{"formula": "LaV0.25Y0.75O3", "sg": "P21/c", "case": "random alloy", "xc": "r2SCAN+U", "mixing energy [meV/atom]": 28.3, "interaction parameter [eV per shared site]": 0.756, "density [g/cm³]": 6.09, "volume above Vegard's law [%]": 0.5}
{"formula": "orthorhombic Sc2TeSe2", "sg": "No. 71", "xc": "r2SCAN+rVV10", "elastic constant (C11) [GPa]": 101, "elastic constant (C12) [GPa]": 24.3, "elastic constant (C13) [GPa]": 26.4, "elastic constant (C22) [GPa]": 146, "elastic constant (C23) [GPa]": 24.2, "elastic constant (C33) [GPa]": 63.0}
{"formula": "B2 calcium telluride", "xc": "r2SCAN + SOC", "valence spin splitting [meV]": 0.00, "valence spin splitting coefficient α [eV Å]": 0.00, "conduction spin splitting [meV]": 0.00, "conduction spin splitting coefficient α [eV Å]": 0.00}
{"formula": "LaAu3Sc4O12", "sg": "Im-3", "xc": "DFT-r2SCAN", "bulk modulus [GPa]": 189}
{"formula": "LiSrP", "sg": "P63/mmc", "xc": "r2SCAN+rVV10", "static dielectric constant": 19.4}
{"formula": "triclinic C9H8BrNTe", "sg": "No. 2", "xc": "CAM-B3LYP", "theoretical band gap [eV]": 4.31}
{"formula": "WTeSe on GeSe", "xc": "r2SCAN+rVV10 with HSE06 band edges", "electron barrier from the lower sheet into the upper [eV]": -0.738}
{"formula": "γ-Nb4N3", "sg": "I4/mmm", "case": "neutral Nb vacancy, site 4e at 0 0 0.26, Nb-rich", "xc": "DFT-r2SCAN", "unrelaxed formation energy [eV]": 2.22, "change of net moment [μB]": 0.0}
{"formula": "triclinic C13H9FO3", "sg": "No. 2", "xc": "r2SCAN+rVV10 shifted to the HSE06 gap", "onset of direct absorption at 1 per μm [eV]": 4.13, "theoretical onset above band gap [eV]": 0.11, "onset of direct absorption at 10 per μm [eV]": 4.15, "direct absorption at 589 nm [per μm]": 0.00, "efficiency of an ideal solar cell 0.5 μm thick by direct absorption [%]": 0.0}
{"formula": "triclinic C11H9N3", "sg": "No. 2", "xc": "r2SCAN+rVV10 shifted to the HSE06 gap", "refractive index at 589 nm (at 35° from b)": 1.53, "refractive index at 589 nm (at 9° from a)": 1.93, "refractive index at 589 nm (at 29° from c)": 2.31}
{"formula": "orthorhombic VMoGe4", "sg": "No. 65", "xc": "DFT-PBEsol", "density of states within about 0.2 eV of the Fermi level [states/eV per atom]": 0.408, "shear modulus (Hill average) [GPa]": 127.8, "Young's modulus (Hill average) [GPa]": 304.4, "Drude plasma energy (mean over directions) [eV]": 3.563, "resistivity times mean free path, ρλ (mean over directions) [10⁻¹⁶ Ω m²]": 16.57, "Poisson's ratio (Hill average)": 0.191}
{"formula": "monoclinic H2SO4 (sulfuric acid)", "sg": "No. 15", "xc": "r2SCAN+rVV10", "hole mass (at 6° from the normal to the bc plane) [m_e]": 2.2, "hole mass (along b) [m_e]": 7.2, "hole mass (at 6° from c) [m_e]": 16}
{"formula": "hexagonal Cr3Fe3GeAs2", "sg": "No. 189", "xc": "DFT-r2SCAN", "mean interband ε2 from 800 to 2500 nm": 21}
{"formula": "tetragonal CeEuTe4", "sg": "No. 99", "xc": "r2SCAN+rVV10", "net magnetic moment [μB per atom]": 1.26}
{"formula": "Sr2LaCu6", "sg": "P6/mmm", "xc": "DFT-r2SCAN", "formation energy [eV per atom]": -0.07}
{"formula": "trigonal TlCdCrBr6", "sg": "No. 149", "xc": "DFT-PBEsol", "mean electron effective mass [electron masses]": 0.99}